Simulation summary

formula, symmetry, method, "V_MLIP (MLIP-relaxed geometry, not DFT-relaxed) [A^3/atom]", ΔE_f with both energy and relaxation from an ML potential instead of DFT [eV per atom], "ΔE_MLIP vs. competing phases (MLIP-relaxed, not DFT-relaxed) [meV per atom]"
Ti2Nb2W2Zn, I4/mmm, "a learned potential, on a structure that the potential relaxed and DFT didn't", 16.48, -0.051, 49